First-principles data

Calculations on Cs2NaNbSe4 (I-42m) with MACE-MPA-0+D3(BJ) (machine-learned potential) yield a formation energy from the elements of -1.07 eV per atom.
With r²SCAN+rVV10, we obtain for Nb2Se3 (10-1) grown on monoclinic HfO2 (10-1) (remark: this method failed a lab check: work of separation) a W_sep of 0.60 J/m².
With r2SCAN meta-GGA, we obtain for AlAu2Pd6 (C2/m) a D_calc of 12.77 g/cm3, an E_compound − E_competing phases of 5 meV per atom, an E_coh of 4.24 eV per atom and a DOS at the Fermi level of 0.52 per eV per atom.
With r²SCAN+rVV10, we obtain for the (001) surface plane of Sn2Zn2Sb3As (C2) (terminated by a half-occupied layer of Sb over Zn, from the bulk band edges) an E_vac − E_CBM of 4.38 eV.
Calculations on a crystalline W3V/amorphous Al2O3 gate stack, with 2 interfacial O atoms per nm² with r2SCAN meta-GGA (remark: a learned potential made the glass; this method failed its lab check) yield a Φm,eff of 4.455 eV.
Calculations on a neutral V_O center in Ti2PbCaO6 (Amm2) (O-rich) with r2SCAN meta-GGA yield a formation enthalpy of 4.98 eV.
Calculations on Cd2SrAs2 (P-3m1) (at a temperature of 300 K) with r²SCAN+rVV10 yield a median mean free path of heat carriers of 49 nm, a median group velocity of heat-carrying phonons of 2.1 km s⁻¹ and a median phonon scattering time for heat-carrying modes of 22 ps.
With r2SCAN meta-GGA, we obtain for ZrSrN2 (R-3m) a bulk modulus of 162 GPa.
With r2SCAN meta-GGA, we obtain for CaAlGeF (P4/nmm) (at 300 K) a frequency below which phonons contribute 50% of κL of 84 cm-1 and a frequency below which phonons contribute 90% of κL of 264 cm-1.
With r2SCAN meta-GGA, we obtain for the Li 1s core level of LiBF4·H2O (Pnna) (reference: lithium, in space group 229) an EB referred to the valence-band maximum (VBM) of 52.60 eV, a shift in binding energy of -2.10 eV, an initial-state core-level shift of -5.91 eV and a final-state contribution to the core-level shift of 3.81 eV.
Calculations on delafossite AlCuO2 (R-3m) with DD-RSH-CAM with spin-orbit coupling yield an offset of the lowest direct gap above the band gap calculated with DD-RSH-CAM of 0.89 eV.
Calculations on AlGa3BN5 (R3m) with PET-OMAD-S (machine-learned potential) yield a frequency of the lowest Γ-point optical mode (negative values denote imaginary frequencies) of 88.10 cm-1.
With r2SCAN meta-GGA, we obtain for zinc-blende ZnS (F-43m) (applied [110]–[001] shear of +2.25%) a mean NN distance of 2.327 Å, a minimum first-shell distance around S of 2.327 Å and a maximum first-shell S–neighbour separation r_max of 2.341 Å.
With r²SCAN+rVV10, we obtain for Mo2TaTe6 (C2/m) a Mo-site μ_spin magnitude (incl. SOC) of 0.30 μ_B.
With r²SCAN + spin-orbit coupling, we obtain for electrons in TaBaSe3 (P63/mmc) (remark: The undoped crystal's own electrons and holes change the coefficient by 10 μV/K or more up to 10²¹ per cm³ at 300 K, up to 10²¹ at 600 K and up to 10²¹ at 900 K, and the second set's often at heavier doping and lower temperature too. Those values, of which some even have their sign reversed, hang on the overlap, and on giving electrons and holes the same relaxation time. r2SCAN can close a real gap) a S (900 K, doping 1e+18 cm⁻³) of 3 μV/K, a S (900 K, doping 1e+19 cm⁻³) of 3 μV/K, a S (900 K, doping 1e+20 cm⁻³) of 4 μV/K and a S (900 K, doping 1e+21 cm⁻³) of 8 μV/K.
Calculations on MgCl2·H2O (Pnma) with r²SCAN+rVV10 shifted to the HSE06 gap yield an energy at which direct absorption first reaches 1 per micrometre of 7.13 eV, a computed optical absorption onset relative to Eg of 0.06 eV, an energy at which direct absorption first reaches 10 per micrometre of 7.80 eV, a coefficient of direct absorption for 589 nm light of 0.00 per μm and an ideal solar conversion efficiency of a 0.5 micron thick PV cell without phonon-assisted absorption of 0.0 %.